First-principles data

r²SCAN gives Fe₇OsPt₈ [I4/mmm, tetragonal] a total magnetization per formula unit of 25.30 μ_B.

r²SCAN predicts that Sc₆Al₂C [Fm-3m, cubic] has a total spin moment of 0.00 μB/formula unit.

r²SCAN predicts that CaIr₂P₂ [P3₂21, trigonal] has a net moment of 0.00 μB/formula unit.

HSE predicts that Cs₂NaCrF₆ [Fm-3m, cubic] has a magnetic moment of 3.0 μB per formula unit.

r2SCAN+rVV10 predicts that C₈H₁₆MnN₆O₈ [P2₁/c, monoclinic] has a total spin moment of 5.00 μB per formula unit.

r²SCAN gives Ag₄PbP₁₂ [P2₁/c, monoclinic] a total magnetic moment of 0.00 μB/formula unit.

r²SCAN predicts that W₄MnSi₂ [P2₁, monoclinic] (remark: the magnetic order is undecided) has a magnetic moment of 0.87 μB per formula unit.

GGA-PBE predicts that BaCaMn₂O₆ [P4/mmm, tetragonal] (remark: not the ground state) has a magnetic moment of 6.0 μB per formula unit.

r²SCAN predicts that Lu₁₁Y₁₂TaO₂₆(O₂)₁₁ [P1, triclinic] has a net magnetic moment of 0.00 μB per formula unit.

r²SCAN gives Pd7Zn [Fm-3m] a total spin moment of 0.00 μB/formula unit.

GGA-PBE predicts that Fe3PtCo [P4mm] (remark: another spin order may be lower) has a magnetic moment of 10.19 μB/formula unit.

r2SCAN+rVV10 predicts that MgCd [Pm-3m, cubic] has a total magnetic moment of 0.00 μB/formula unit.

r²SCAN gives CeB₆ [Pm-3m, cubic] (remark: in its own antiferromagnetic order) a net moment per formula unit of 0.00 μB.

r²SCAN gives Mg₃Rh₄Al [Im-3m, cubic] a total spin moment of 0.00 μB/formula unit.

revPBE predicts that Cu₃ZnF₈ [Cmmm, orthorhombic] (remark: another spin order may be lower) has a total magnetic moment per formula unit of 3.0 μB.

vdW-DF2 gives InCrFCl₂ [P4/mmm, tetragonal] (remark: other calculations of this phase find no net moment) a total magnetic moment of 4.0 μB per formula unit.

r2SCAN+U gives MnZrO3 [R-3] a net moment per formula unit of 0.00 μB.

HSE12s predicts that ErSF [P4/nmm, tetragonal] (remark: not the ground state) has a magnetic moment of 3.0 μB per formula unit.

r2SCAN+rVV10 predicts that Mn₂SnSe₄ [Cmmm, orthorhombic] has a magnetic moment of 0.00 μB per formula unit.

r²SCAN predicts that La3MgC [Pm-3m] has a net moment per formula unit of 0.00 μB.

GGA-PBEsol predicts that H₄FeO₂Br₂ [C2/m, monoclinic] (remark: other calculations of this phase find no net moment) has a magnetic moment of 4.00 μB per formula unit.

PBE+U predicts that MnNi2B2O6 [Pnnm] has a total spin moment of 0.00 μB per formula unit.

r²SCAN gives Ra2Y2O5 [Pbam] a net magnetic moment of 0.00 μB per formula unit.

optB86b-vdW+SOC predicts that NbAu₂Co [P4/mmm, tetragonal] (remark: another spin order may be lower) has a total magnetic moment per formula unit of 1.69 μB.